At the r2SCAN level, B₂BeC₂ in Cc, monoclinic shows a unit cell volume (Z = 4) of 157.4 Å³.
According to PBEsol, U2Fe2Ga in P4/mbm has a unit cell volume of 158.8 Å³ and a number of atoms in the cell of 10.
According to r2SCAN, CuRuO4 in P2/c has a unit cell volume (Z = 2) of 120.4 Å³.
At the PBEsol level, AlSi2ON3 in P21/m shows a unit cell volume of 152.2 Å³, a number of atoms in the cell of 14 and a volume per atom of 10.87 Å³.
At the r²SCANh level, HfV3O9 in P21/c shows a unit cell volume of 765.4 Å³ and a number of atoms in the cell of 52.
At the HSE06 level, Ba₃Bi₂O₉Te in P-3c1, trigonal shows a unit cell volume (Z = 2) of 492.6 Å³.
At the r²SCAN+rVV10 level, Br₄CdInNa in P2₁/m, monoclinic shows a unit cell volume of 440.6 Å³ and a number of formula units Z of 2.
At the PET-OMat-S (machine-learned potential) level, MnSn₄ in Fmmm, orthorhombic shows a unit cell volume (20 atoms) of 495.8 Å³ and a volume per atom of 24.79 Å³.
At the PET-OMat-S (machine-learned potential) level, Zr2TiVSi4 in Pmm2 shows a unit cell volume (8 atoms) of 130.4 Å³.
According to r2SCAN, Ni₃W in I4/mmm, tetragonal has a unit cell volume of 92.72 Å³ and a number of atoms in the cell of 8.
According to r2SCAN, AlRhSr in P3m1, trigonal has a unit cell volume (Z = 26) of 2116 Å³ and a volume per atom of 27.13 Å³.
According to PBEsol, ordered Ga₀.₅Al₀.₅P in P3m1, trigonal has a unit cell volume (4 atoms) of 81.15 Å³.
According to rSCAN, AsIn₂P in R3m, rhombohedral has a unit cell volume (hexagonal axes) of 324.6 Å³ and a number of formula units Z of 3.
According to PBE, As₂PPd₄SbSr₂ in P4mm, tetragonal has a unit cell volume of 207.2 Å³ and a number of atoms in the cell of 10.
According to PBE, Nd₂O₄SSi in P2/c, monoclinic has a unit cell volume (16 atoms) of 254.4 Å³ and a volume per atom of 15.90 Å³.
According to PBEsol, CsCl-type scandium arsenide in Pm-3m, cubic has a unit cell volume (2 atoms) of 37.38 Å³ and a volume per atom of 18.69 Å³.